Computed values

With r²SCAN, we obtain for CaLaIrO6 in #163 a distance to the convex hull of 109 meV atom⁻¹, an energy of cohesion of 5.41 eV atom⁻¹, a N(E_F) of 0.49 per eV per atom, a γ_bare of 10.53 mJ/(mol K²), a theoretical density of 5.90 g/cm³ and a heat of formation with spin-orbit effects included of -2.072 eV atom⁻¹. With r²SCAN, we obtain for Sc5Zr4 in #139 a distance to the convex hull of 79 meV atom⁻¹, an energy of cohesion of 4.70 eV atom⁻¹, a N(E_F) of 1.27 per eV per atom, a γ_bare of 27.00 mJ/(mol K²) and a theoretical density of 4.49 g/cm³. With r2SCAN+U, we obtain for ordered AmZr0.5Ti0.5O3 in #87 a distance to the convex hull of 27 meV atom⁻¹, a N(E_F) of 0.08 per eV per atom, a γ_bare of 0.95 mJ/(mol K²), a theoretical density of 9.30 g/cm³ and a heat of formation with spin-orbit effects included of -3.390 eV atom⁻¹. With r2SCAN+rVV10, we obtain for AuGa2Te4 in #111 a distance to the convex hull of 50 meV atom⁻¹, an energy of cohesion of 3.09 eV atom⁻¹, a N(E_F) of 0.45 per eV per atom, a γ_bare of 7.49 mJ/(mol K²), a theoretical density of 6.62 g/cm³ and a heat of formation with spin-orbit effects included of -0.244 eV atom⁻¹. With r²SCAN, we obtain for Ca3Cu2Al7 in #166 a distance to the convex hull of 4 meV atom⁻¹, an energy of cohesion of 3.62 eV atom⁻¹, a N(E_F) of 0.36 per eV per atom, a γ_bare of 10.3 mJ/(mol K²) and a theoretical density of 3.17 g/cm³. With r²SCAN, we obtain for Ba2PdCuAl6 in #166 a distance to the convex hull of 63 meV atom⁻¹, an energy of cohesion of 3.74 eV atom⁻¹, a N(E_F) of 0.26 per eV per atom, a γ_bare of 6.1 mJ/(mol K²) and a theoretical density of 4.42 g/cm³. With r²SCAN, we obtain for Pd8Ga2S in C2/m a distance to the convex hull of 34 meV atom⁻¹, an energy of cohesion of 4.19 eV atom⁻¹, a N(E_F) of 0.39 per eV per atom, a γ_bare of 10.0 mJ/(mol K²) and a theoretical density of 10.34 g/cm³. With r²SCAN, we obtain for Sr2CuMnO3S in #129 a distance to the convex hull of 39 meV atom⁻¹, an energy of cohesion of 5.00 eV atom⁻¹, a N(E_F) of 0.14 per eV per atom, a γ_bare of 2.56 mJ/(mol K²) and a theoretical density of 5.29 g/cm³. With r²SCAN, we obtain for SrNi4Sb12 in #204 a distance to the convex hull of 51 meV atom⁻¹, an energy of cohesion of 3.22 eV atom⁻¹, a N(E_F) of 0.66 per eV per atom, a γ_bare of 26.4 mJ/(mol K²), a theoretical density of 7.39 g/cm³ and a heat of formation with spin-orbit effects included of -0.224 eV atom⁻¹. With r²SCAN, we obtain for LaIr2As2 in #129 a distance to the convex hull of 9 meV atom⁻¹, an energy of cohesion of 5.68 eV atom⁻¹, a N(E_F) of 0.46 per eV per atom, a γ_bare of 5.45 mJ/(mol K²), a theoretical density of 11.97 g/cm³ and a heat of formation with spin-orbit effects included of -0.878 eV atom⁻¹. Calculations on ordered YIr2Ge0.5Si1.5 in #115 with r²SCAN yield a distance to the convex hull of 21 meV atom⁻¹, an energy of cohesion of 6.53 eV atom⁻¹, a N(E_F) of 0.42 per eV per atom, a γ_bare of 4.90 mJ/(mol K²), a theoretical density of 10.89 g/cm³ and a heat of formation with spin-orbit effects included of -1.061 eV atom⁻¹. Calculations on ScZnAl in P-6m2 with r²SCAN yield a distance to the convex hull of 0.0 meV atom⁻¹, an energy of cohesion of 3.52 eV atom⁻¹, a N(E_F) of 0.62 per eV per atom, a γ_bare of 4.35 mJ/(mol K²) and a theoretical density of 4.30 g/cm³. With r²SCAN, we obtain for Ba2Ni5Ga4 in #69 a distance to the convex hull of 75 meV atom⁻¹, an energy of cohesion of 3.83 eV atom⁻¹, a N(E_F) of 0.56 per eV per atom, a γ_bare of 14.5 mJ/(mol K²) and a theoretical density of 6.99 g/cm³. With r²SCAN, we obtain for V5W4Ru in #123 a distance to the convex hull of 32 meV atom⁻¹, an energy of cohesion of 6.31 eV atom⁻¹, a N(E_F) of 0.50 per eV per atom, a γ_bare of 11.8 mJ/(mol K²), a theoretical density of 12.75 g/cm³ and a heat of formation with spin-orbit effects included of -0.154 eV atom⁻¹. Calculations on La2RhPt7Ge in #38 with r²SCAN yield a distance to the convex hull of 8 meV atom⁻¹, an energy of cohesion of 6.09 eV atom⁻¹, a N(E_F) of 0.43 per eV per atom, a γ_bare of 11.2 mJ/(mol K²), a theoretical density of 14.52 g/cm³ and a heat of formation with spin-orbit effects included of -0.881 eV atom⁻¹. With r²SCAN, we obtain for YScIr4 in #216 a distance to the convex hull of 27 meV atom⁻¹, an energy of cohesion of 6.94 eV atom⁻¹, a N(E_F) of 0.59 per eV per atom, a γ_bare of 8.34 mJ/(mol K²), a theoretical density of 14.49 g/cm³ and a heat of formation with spin-orbit effects included of -0.845 eV atom⁻¹.